Simulation summary

Compound	System	Method	Remark	Result
a-LaAlO3	oxygen interstitial	HSE06	this method failed its lab check; a learned potential made the glass	σ of ε(+1/0) − E_VBM over sites 0.16 eV; σ of ε(0/-1) − E_VBM over sites 0.31 eV; σ of ε(-1/-2) − E_VBM over sites 0.27 eV; σ of ε(0/-2) − E_VBM over sites 0.23 eV
a-WO3	zirconium atom occupying a tungsten site	HSE06	this method failed its lab check; a learned potential made the glass; the carrier often lies away from the defect	σ of ε(-2/-3) − E_VBM over sites 0.12 eV
a-Sc2O3	carbon interstitial	HSE06	this method failed its lab check; a learned potential made the glass	σ of ε(+2/-1) − E_VBM over sites 0.19 eV; σ of ε(+2/-2) − E_VBM over sites 0.21 eV
a-Y2O3	niobium atom occupying an yttrium site	HSE06	this method failed its lab check; a learned potential made the glass	σ of ε(+2/+1) − E_VBM over sites 0.25 eV; σ of ε(+1/0) − E_VBM over sites 0.27 eV; σ of ε(0/-1) − E_VBM over sites 0.20 eV; σ of ε(+1/-1) − E_VBM over sites 0.19 eV
a-Al2SiO5	lanthanum atom occupying an aluminum site	HSE06	this method failed its lab check; a learned potential made the glass; HSE06 spreads holes too much in silica; the carrier often lies away from the defect	σ of ε(0/-1) − E_VBM over sites 0.33 eV
a-Al2MgO4	germanium atom occupying an aluminum site	HSE06	this method failed its lab check; a learned potential made the glass	σ of ε(+1/0) − E_VBM over sites 0.40 eV; σ of ε(0/-1) − E_VBM over sites 0.33 eV; σ of ε(+1/-1) − E_VBM over sites 0.34 eV
amorphous HfO2	Se on O's site	HSE06	this method failed its lab check; a learned potential made the glass	σ of ε(+2/+1) − E_VBM over sites 0.39 eV; σ of ε(+1/0) − E_VBM over sites 0.09 eV; σ of ε(0/-1) − E_VBM over sites 0.29 eV; σ of ε(+2/0) − E_VBM over sites 0.19 eV
a-InGaZnO4	zinc-on-gallium antisite defect	HSE06	this method failed its lab check; a learned potential made the glass	σ of ε(0/-1) − E_VBM over sites 0.14 eV
a-TeO2	holes trapped by the film itself	HSE06	this method failed its lab check; a learned potential made the glass	σ of ε(+2/+1) − E_VBM over sites 0.26 eV; σ of ε(+1/0) − E_VBM over sites 0.07 eV; σ of ε(+2/0) − E_VBM over sites 0.14 eV
a-TiO2	cerium atom occupying a titanium site	HSE06	this method failed its lab check; a learned potential made the glass	σ of ε(+1/0) − E_VBM over sites 0.16 eV; σ of ε(0/-1) − E_VBM over sites 0.21 eV
a-Hf2Si2N2O5	titanium atom occupying a hafnium site	HSE06	this method failed its lab check in oxides; a learned potential made the glass	σ of ε(+1/0) − E_VBM over sites 0.13 eV; σ of ε(0/-1) − E_VBM over sites 0.32 eV; σ of ε(-1/-2) − E_VBM over sites 0.27 eV
amorphous Si3N4	B on Si's site	HSE06	this method failed its lab check in oxides; a learned potential made the glass; the carrier often lies away from the defect	σ of ε(0/-1) − E_VBM over sites 0.25 eV
a-Ga2O3	fluorine interstitial	HSE06	this method failed its lab check; a learned potential made the glass	σ of ε(0/-1) − E_VBM over sites 0.20 eV
a-ZrSiO4	carbon atom occupying a silicon site	HSE06	this method failed its lab check; a learned potential made the glass	σ of ε(0/-2) − E_VBM over sites 0.36 eV
a-La2Si2O7	platinum atom occupying a silicon site	HSE06	this method failed its lab check; a learned potential made the glass	σ of ε(0/-1) − E_VBM over sites 0.56 eV; σ of ε(-1/-2) − E_VBM over sites 0.37 eV; σ of ε(-2/-3) − E_VBM over sites 0.68 eV; σ of ε(-3/-4) − E_VBM over sites 0.29 eV; σ of ε(0/-2) − E_VBM over sites 0.43 eV